Computed values

Y2CoRhAl (space group Imm2) by r2SCAN => volume 19.4 Å³ per atom
AgCuNp₂O₈ (silver copper neptunium oxide) (space group P1̄, #2) by r2SCAN => net moment 0.00 μB per atom